Calculated properties

Formula	Symmetry	Case	Functional	Remark	Result	experimental value
Sc3TiO6	P-1	-	r2SCAN+U	-	net spin moment 0.1 μ_B/atom	-
orthorhombic B₄Fe₅Zr₂	Fmmm, no. 69	-	r²SCAN	-	unscreened Drude plasma energy 2.94 eV; minimum unscreened plasma energy over polarizations 2.68 eV; lowest plasmon energy 19.86 eV; total solar absorptance of an opaque surface 46 %; T_lum (film thickness 10 nm) 24 %; spectral width of the indefinite-permittivity range 0.00 eV	-
hexagonal Te₂Ti	P6₃mc, no. 186	sheet, layer number N = 1	LDA	doubtful: it includes the strain energy of another functional's geometry	enthalpy of formation -0.6 eV atom⁻¹	-
cubic H₆Li₂Pt	Fm-3m, no. 225	platinum-site vacancy	r2SCAN with HSE06 band edges	-	(0/+2) charge transition level above the VBM 3.52 eV; (0/+2) charge transition level below the CBM 0.38 eV	-
Na9GdGe4S12	C2	-	r²SCAN	-	number of electrons in occupied 3p states per S atom 4.9; DOS-weighted average of E − E_VBM over occupied S 3p states -1.81 eV	-
Th2IrAs2	P63/mmc	-	r²SCAN	-	ηQ(Th) 0.00	-
(100) tetragonal Ba₅In₄Sr₄ surface	I4/m, no. 87	terminated by a half-occupied layer of Ba over BaSrIn	r²SCAN	-	mean in-plane tensile surface stress 0.3 N/m	-
Tl3Bi2CrSe6	C2/m	-	HSE06	-	calculated bandgap energy 0.7 eV	-
triclinic Au₂CuGa₃Sn₃Zr₃	P-1, no. 2	ε_biax = -3% in the (010) plane	r²SCAN	-	DOS within ~0.4 eV of EF 0.384 states/eV per atom; ΔE vs. the undeformed cell 17.81 meV atom⁻¹; ⟨σ∥⟩ (tension positive) -5.277 GPa	-
monoclinic Ca₄ScTe₆Y	C2/m, no. 12	-	WC	doubtful: it includes the strain energy of another functional's geometry	enthalpy of formation -1.5 eV atom⁻¹	-
FeCu3	P-6m2	-	r²SCAN	-	ε′(633 nm) -8.3; optical dielectric constant (imaginary part, 633 nm) 16	-
tetragonal KNa₂NiO₂	I4/mmm, no. 139	-	r²SCAN	-	nearest-neighbour bond length d(Ni–O) 1.75 Å; nearest-neighbour bond length d(Na–O) 2.37 Å; nearest-neighbour bond length d(K–O) 2.79 Å	-
L12 FePt₃	-	-	HSE06+D3	-	net spin moment 1.3 μ_B/atom	FePt3 (disordered, Fm-3m): saturation moment per atom = 1 μB (disordered by plastic deformation, 24.9 at.% Fe)
YCuSbO	P4/nmm	-	r²SCAN	-	ħω_p 4.26 eV; rms Fermi velocity ⟨v_F²⟩^(1/2) 8.19 ×10⁵ m/s; resistivity–mean free path product (ρλ) 23.3 ×10⁻¹⁶ Ω m²; minimum plasma frequency 0.46 eV; maximum plasma energy ħω_p 5.20 eV; resistivity–mean free path product along the best axis 15.6 ×10⁻¹⁶ Ω m²	-
F-43m NiMnSb(111) on Cmc21 HfGeTe4(010)	-	-	r2SCAN+rVV10 with HSE06 band edges	this method failed a lab check: a barrier's change between two metals on one substrate	n-type barrier height 0.279 eV; p-type barrier height 0.373 eV	-
amorphous AlScOxNy (Al:Sc = 85:15, O:N = 50:50)	-	-	r2SCAN+rVV10	a learned potential made the glass	phonon heat capacity Cv(500 K) in the harmonic approximation 0.961 J g⁻¹ K⁻¹; phonon heat capacity Cv(600 K) in the harmonic approximation 1.01 J g⁻¹ K⁻¹	-